First-principles data

## Rh3BaGeB [Cmcm]
DFT (r2SCAN) results
unscreened Drude plasma energy: 2.07 eV
lowest principal unscreened plasma frequency: 1.76 eV
lowest plasmon energy: 12.72 eV
solar energy absorption of an opaque layer: 49 %
visible light transmission (VLT) through a 10 nm film: 26 %
width of the photon-energy range with hyperbolic dispersion: 0.00 eV

## Sc8GeAs3Te4 [R-3m]
DFT (r2SCAN) results
unscreened Drude plasma energy: 3.49 eV
lowest principal unscreened plasma frequency: 2.63 eV
lowest plasmon energy: 16.83 eV
solar energy absorption of an opaque layer: 61 %
visible light transmission (VLT) through a 10 nm film: 41 %
width of the photon-energy range with hyperbolic dispersion: 0.20 eV

## Ba2CaPt4In3 [P-4m2]
DFT (r2SCAN) results
unscreened Drude plasma energy: 3.80 eV
lowest principal unscreened plasma frequency: 3.26 eV
lowest plasmon energy: 10.21 eV
plasmonic FOM (−Re ε/Im ε) at 633 nm: 0.44
solar energy absorption of an opaque layer: 42 %
visible light transmission (VLT) through a 10 nm film: 42 %

## ZrSrAs2 [R-3m]
r2SCAN+rVV10 results
unscreened Drude plasma energy: 1.94 eV
lowest principal unscreened plasma frequency: 1.65 eV
lowest plasmon energy: 15.75 eV
solar energy absorption of an opaque layer: 59 %
visible light transmission (VLT) through a 10 nm film: 46 %
width of the photon-energy range with hyperbolic dispersion: 0.00 eV

## Sc2PTe2 [R-3m]
r2SCAN+rVV10 results
unscreened Drude plasma energy: 3.22 eV
lowest principal unscreened plasma frequency: 1.73 eV
lowest plasmon energy: 7.05 eV
solar energy absorption of an opaque layer: 56 %
visible light transmission (VLT) through a 10 nm film: 53 %
width of the photon-energy range with hyperbolic dispersion: 0.00 eV

## Pd3Gd7 [P6_3mc]
DFT (r2SCAN) results
unscreened Drude plasma energy: 1.50 eV
lowest principal unscreened plasma frequency: 1.35 eV
lowest plasmon energy: 11.94 eV
plasmonic FOM (−Re ε/Im ε) at 633 nm: 0.30
solar energy absorption of an opaque layer: 44 %
visible light transmission (VLT) through a 10 nm film: 33 %

## Sn3In2Sr3 [Cmcm]
DFT (r2SCAN) results
unscreened Drude plasma energy: 1.91 eV
lowest principal unscreened plasma frequency: 1.76 eV
lowest plasmon energy: 11.51 eV
solar energy absorption of an opaque layer: 47 %
visible light transmission (VLT) through a 10 nm film: 18 %
width of the photon-energy range with hyperbolic dispersion: 0.00 eV

## AlFeIr2 [P4/mmm]
DFT (r2SCAN) results
unscreened Drude plasma energy: 4.77 eV
lowest principal unscreened plasma frequency: 3.74 eV
lowest plasmon energy: 20.80 eV
solar energy absorption of an opaque layer: 48 %
visible light transmission (VLT) through a 10 nm film: 19 %
width of the photon-energy range with hyperbolic dispersion: 0.00 eV

## Mo2Ta2C3 [C2/m]
DFT (r2SCAN) results
unscreened Drude plasma energy: 4.01 eV
lowest principal unscreened plasma frequency: 3.60 eV
solar energy absorption of an opaque layer: 42 %
visible light transmission (VLT) through a 10 nm film: 20 %
width of the photon-energy range with hyperbolic dispersion: 0.00 eV
average interband dielectric loss factor ε″ over the 800–2500 nm band: 39

## Zr5PdZn4 [P4/mmm]
DFT (r2SCAN) results
unscreened Drude plasma energy: 2.52 eV
lowest principal unscreened plasma frequency: 1.68 eV
lowest plasmon energy: 15.01 eV
solar energy absorption of an opaque layer: 43 %
visible light transmission (VLT) through a 10 nm film: 21 %
width of the photon-energy range with hyperbolic dispersion: 0.00 eV

## GaCu4Ge [Imma]
DFT (r2SCAN) results
unscreened Drude plasma energy: 5.65 eV
lowest principal unscreened plasma frequency: 4.64 eV
lowest plasmon energy: 15.55 eV
plasmonic FOM (−Re ε/Im ε) at 633 nm: 0.74
solar energy absorption of an opaque layer: 30 %
visible light transmission (VLT) through a 10 nm film: 24 %

## AuPd4S [C2/c]
DFT (r2SCAN) results
unscreened Drude plasma energy: 3.67 eV
lowest principal unscreened plasma frequency: 3.54 eV
plasmonic FOM (−Re ε/Im ε) at 633 nm: 0.07
solar energy absorption of an opaque layer: 41 %
visible light transmission (VLT) through a 10 nm film: 23 %
width of the photon-energy range with hyperbolic dispersion: 0.00 eV

## Cu2Ni5SiB2 [P4/mbm]
DFT (r2SCAN) results
unscreened Drude plasma energy: 3.59 eV
lowest principal unscreened plasma frequency: 2.82 eV
lowest plasmon energy: 16.31 eV
plasmonic FOM (−Re ε/Im ε) at 633 nm: 0.62
solar energy absorption of an opaque layer: 38 %
visible light transmission (VLT) through a 10 nm film: 32 %

## InY2Ca [P4/mmm]
DFT (r2SCAN) results
unscreened Drude plasma energy: 2.79 eV
lowest principal unscreened plasma frequency: 1.96 eV
lowest plasmon energy: 11.89 eV
plasmonic FOM (−Re ε/Im ε) at 633 nm: 0.51
solar energy absorption of an opaque layer: 45 %
visible light transmission (VLT) through a 10 nm film: 39 %

## SnZnLi2 [Fm-3m]
DFT (r2SCAN) results
unscreened Drude plasma energy: 7.07 eV
lowest plasmon energy: 12.70 eV
plasmonic FOM (−Re ε/Im ε) at 633 nm: 0.30
solar energy absorption of an opaque layer: 27 %
visible light transmission (VLT) through a 10 nm film: 11 %
average interband dielectric loss factor ε″ over the 800–2500 nm band: 21

## MoWZr [Imma]
DFT (r2SCAN) results
unscreened Drude plasma energy: 4.86 eV
lowest principal unscreened plasma frequency: 4.78 eV
lowest plasmon energy: 19.96 eV
solar energy absorption of an opaque layer: 39 %
visible light transmission (VLT) through a 10 nm film: 11 %
width of the photon-energy range with hyperbolic dispersion: 0.00 eV

## Y3Ca5S8 [R-3m]
DFT (r2SCAN) results
unscreened Drude plasma energy: 4.06 eV
lowest principal unscreened plasma frequency: 3.75 eV
lowest plasmon energy: 1.95 eV
above-plasmon transparency window width: 2.05 eV
solar energy absorption of an opaque layer: 55 %
visible light transmission (VLT) through a 10 nm film: 92 %

## PtNi2LaB [Imma]
DFT (r2SCAN) results
unscreened Drude plasma energy: 2.14 eV
lowest principal unscreened plasma frequency: 1.94 eV
lowest plasmon energy: 10.16 eV
plasmonic FOM (−Re ε/Im ε) at 633 nm: 0.08
solar energy absorption of an opaque layer: 43 %
visible light transmission (VLT) through a 10 nm film: 25 %

## GaBaSi [P6_3/mmc]
DFT (r2SCAN) results
unscreened Drude plasma energy: 3.45 eV
lowest principal unscreened plasma frequency: 2.23 eV
lowest plasmon energy: 11.34 eV
solar energy absorption of an opaque layer: 59 %
visible light transmission (VLT) through a 10 nm film: 30 %
width of the photon-energy range with hyperbolic dispersion: 0.20 eV

## Y8AsP3S4 [R-3m]
DFT (r2SCAN) results
unscreened Drude plasma energy: 4.79 eV
lowest principal unscreened plasma frequency: 4.60 eV
lowest plasmon energy: 1.83 eV
above-plasmon transparency window width: 0.37 eV
solar energy absorption of an opaque layer: 48 %
visible light transmission (VLT) through a 10 nm film: 82 %

## Zn6Ga8Sn [R-3]
DFT (r2SCAN) results
unscreened Drude plasma energy: 6.99 eV
lowest principal unscreened plasma frequency: 5.36 eV
lowest plasmon energy: 13.35 eV
plasmonic FOM (−Re ε/Im ε) at 633 nm: 1.4
solar energy absorption of an opaque layer: 14 %
visible light transmission (VLT) through a 10 nm film: 9 %

## Al2ZrGe [I4/mmm]
DFT (r2SCAN) results
unscreened Drude plasma energy: 4.57 eV
lowest principal unscreened plasma frequency: 4.20 eV
lowest plasmon energy: 17.03 eV
solar energy absorption of an opaque layer: 42 %
visible light transmission (VLT) through a 10 nm film: 13 %
width of the photon-energy range with hyperbolic dispersion: 0.00 eV

## RhTh2B10 [Pbam]
DFT (r2SCAN) results
unscreened Drude plasma energy: 3.47 eV
lowest principal unscreened plasma frequency: 2.79 eV
lowest plasmon energy: 18.01 eV
solar energy absorption of an opaque layer: 51 %
visible light transmission (VLT) through a 10 nm film: 43 %
width of the photon-energy range with hyperbolic dispersion: 0.00 eV

## Co3FeZr4 [I4/mmm]
DFT (r2SCAN) results
unscreened Drude plasma energy: 4.46 eV
lowest plasmon energy: 16.51 eV
solar energy absorption of an opaque layer: 47 %
visible light transmission (VLT) through a 10 nm film: 22 %
width of the photon-energy range with hyperbolic dispersion: 0.00 eV
average interband dielectric loss factor ε″ over the 800–2500 nm band: 16